Task: estimate the r²SCAN+rVV10 result for KBiTe2 (space group R-3m) (at 300 K).
Answer: frequency below which heat is carried in 100 nm grains (50%) 47 cm-1 and frequency below which heat is carried in 100 nm grains (90%) 99 cm-1